First-principles data

Calculations on Zn on Sn's site in Zn2SnSe4 (I-4) with r²SCAN+rVV10 with HSE06 band edges (remark: further charges may be stable) yield a number of unpaired electrons in the -1 charge state of 1 and a number of unpaired electrons in the -2 charge state of 0.00. With r²SCAN+rVV10 with HSE06 band edges, we obtain for S vacancy in Li3TlTiS4 (P-43m) (remark: further charges may be stable) a number of unpaired electrons in the +2 charge state of 0.00, a number of unpaired electrons in the +1 charge state of 1 and a number of unpaired electrons in the 0 charge state of 0.00. With r²SCAN with HSE06 band edges, we obtain for a Eu atom occupying a Zn lattice site (Eu_Zn) in monoclinic Zn₂Si₂As₃P (C2, monoclinic) a number of unpaired electrons in the +1 charge state of 6 and a number of unpaired electrons in the 0 charge state of 7. Calculations on a Si self-interstitial (Siᵢ) in sillimanite (Al₂SiO₅) with r²SCAN with HSE06 band edges yield a number of unpaired electrons in the +4 charge state of 0.00, a number of unpaired electrons in the +3 charge state of 1, a number of unpaired electrons in the +2 charge state of 0.00, a number of unpaired electrons in the +1 charge state of 1, a number of unpaired electrons in the 0 charge state of 0.00 and a number of unpaired electrons in the -3 charge state of 1. With r²SCAN with HSE06 band edges, we obtain for a vacant O site (Vac_O) in hexagonal Tb₃WO₆(BO₃) (P6₃, hexagonal) (6c position, (x, y, z) = (0.2, 0.73, 0.67)) (remark: further charges may be stable) a number of unpaired electrons in the +2 charge state of 0.00, a number of unpaired electrons in the +1 charge state of 1 and a number of unpaired electrons in the 0 charge state of 0.00. Calculations on a Ga substitutional (Ga_Ge) in type-II clathrate germanium (96g (0.07, 0.07, 0.37)) with r²SCAN with HSE06 band edges yield a number of unpaired electrons in the 0 charge state of 1 and a number of unpaired electrons in the -1 charge state of 0.00. With r²SCAN with HSE06 band edges, we obtain for a vacant Fe site (Vac_Fe) in arsenopyrite-type FeSbS (remark: further charges may be stable) a number of unpaired electrons in the +1 charge state of 1, a number of unpaired electrons in the 0 charge state of 2, a number of unpaired electrons in the -1 charge state of 3 and a number of unpaired electrons in the -2 charge state of 2. Calculations on a F atom occupying an O lattice site (F_O) in orthorhombic BaNiO₂ (Cmcm, orthorhombic) with r²SCAN with HSE06 band edges yield a number of unpaired electrons in the 0 charge state of 1 and a number of unpaired electrons in the -1 charge state of 0.00. With r²SCAN with HSE06 band edges, we obtain for a vacant O site (Vac_O) in PbSb2O6-type calcium metaantimonate (P3̄1m, trigonal) a number of unpaired electrons in the +2 charge state of 0.00, a number of unpaired electrons in the +1 charge state of 1, a number of unpaired electrons in the 0 charge state of 0.00 and a number of unpaired electrons in the -1 charge state of 1. With r²SCAN with HSE06 band edges, we obtain for Al on Mg's site in CuMg2GaS4 (I-42m) (remark: further charges may be stable) a number of unpaired electrons in the +1 charge state of 0.00 and a number of unpaired electrons in the 0 charge state of 1. Calculations on a H interstitial defect (Hᵢ) in orthorhombic BaAuSF (Cmme, orthorhombic) with r²SCAN with HSE06 band edges yield a number of unpaired electrons in the +1 charge state of 0.00, a number of unpaired electrons in the 0 charge state of 1 and a number of unpaired electrons in the -1 charge state of 0.00. Calculations on a P atom occupying a Se lattice site (P_Se) in trigonal TlPt₂Se₃ (P3̄m1, trigonal) with r²SCAN with HSE06 band edges yield a number of unpaired electrons in the +1 charge state of 0.00, a number of unpaired electrons in the 0 charge state of 1 and a number of unpaired electrons in the -1 charge state of 0.00.